Calculated properties

Task: estimate the PBEsol+DMFT result for BaMoSe₃ (No. 194).
Answer: Sommerfeld constant 56.30 mJ/(mol K²)

Q: What does r2SCAN give for Mo₄Nb₂TaW₂ (No. 12)?
A: The E above hull is 62 meV atom⁻¹, the cohesive energy is 6.66 eV per atom, the N(EF) is 0.47 per eV per atom, the band value of the electronic specific heat coefficient is 9.99 mJ/(mol K²), the calculated density is 12.6 g/cc and the formation energy per atom including spin-orbit coupling is -0.068 eV per atom.